Calculated properties

## BiGa2N3 (P3m1)
LDA results
volume of the unit cell: 82.88 Å³
number of atoms in the cell: 6

## Sr2TiRuO6 (Fm-3m)
PET-OMat-S (machine-learned potential) results
unit cell volume (Z = 4): 492.6 Å³

## Zn2Al2Te5 (P21)
HSEsol results
conventional cell volume: 531.4 Å³
number of formula units Z: 2

## Ge3CO8 (Cmmm)
SevenNet-l3i5 (machine-learned potential) results
remark: doubtful: it relaxed to a cell whose proportions differ from the given one's by over 8%
volume of the conventional unit cell (Z = 2): 229.0 Å³

## BaNiSi (Pnma)
r2SCAN results
unit cell volume: 295.8 Å³
number of formula units Z: 4
volume per atom: 24.65 Å³

## PrMnSi (P4/nmm)
r2SCAN results
unit cell volume: 128.6 Å³
number of atoms in the cell: 6

## Hf2Nb2TiC5 (R3m)
PBEsol results
cell volume V (hexagonal axes, 30 atoms): 337.6 Å³

## Al3GaTeSeS2 (Pm)
AM05 results
unit cell volume: 211.4 Å³
number of formula units Z: 1
volume per atom: 26.43 Å³